Q: What does revTPSS give for Fe2MnGa (Fm-3m)?
A: The lattice parameter a is 5.611 Å.

Task: estimate the r2SCAN+rVV10 result for the (011) surface of Ba2SnTe5 (Pnma) (ending in Ba over 2 Te).
Answer: work function 4.46 eV

Task: estimate the DFT (r2SCAN) result for Sr2Pd4GeP3 (P-4m2).
Answer: formation energy -0.81 eV/atom

Task: estimate the r2SCAN+rVV10 result for NaCl-type ThSb.
Answer: occupied Sb 5p band centre relative to E_F -3.04 eV

Task: estimate the DFT (r2SCAN) result for TaV2Ga (P4/mmm).
Answer: real part of the dielectric function at 633 nm 8.9 and ε″(633 nm) 29

Q: What does DFT (r2SCAN) give for Hf2ZrFe9 (R-3m) (remark: metallic, and in good metals electrons carry most of the heat)?
A: The B/G is 1.73, the longitudinal wave speed c_L is 5.50 km/s, the transverse sound velocity is 3.14 km/s, the v_m is 3.49 km/s, the Debye characteristic temperature is 431 K and the lower limit of lattice thermal conductivity is 1.1 W/m-K.

Q: What does DFT (r2SCAN) give for CaLa2In3 (P-3m1)?
A: The imaginary part of the interband dielectric function at 3 eV is 7.6 and the imaginary part of the interband dielectric function at 5 eV is 5.3.

Q: What does DFT (r2SCAN) give for the V(N)-Zr(Al) complex in wurtzite AlN (P6_3mc) (remark: Zr_Al–v_N(+4) may not be converged; at or just beyond a band edge in HSE06)?
A: The (4+/3+) charge transition level above the VBM is -0.66 eV.